When monolayer WSe2/Ca2N is calculated with r²SCAN+rVV10 with HSE06 band edges (remark: this method failed a lab check: a barrier's change between two contacts, against spectra), the electron barrier is 0.633 eV and the hole barrier is 1.12 eV.

We ran r²SCAN+rVV10 with HSE06 band edges on a cubic TiW(100) [bcc (100)] contact to MoSi2-type OsAl2(001) (remark: this method failed a lab check: a barrier's change between two metals on one substrate) and found that its electron barrier is 0.65 eV and its hole barrier is 0.39 eV.

When a TiSi2(010) [Fddd] contact to trigonal La2O2Se(0001), coincidence cell 3 is calculated with r²SCAN+rVV10 with HSE06 band edges (remark: this method failed a lab check: a barrier's change between two metals on one substrate), the electron barrier is 0.929 eV and the hole barrier is 2.33 eV.

We ran r²SCAN+rVV10 with HSE06 band edges on a L21 Co2FeAl(100) contact to hexagonal ZnS(10-10) [4H polytype] (remark: this method failed a lab check: a barrier's change between two metals on one substrate) and found that its electron barrier is 1.08 eV and its hole barrier is 2.36 eV.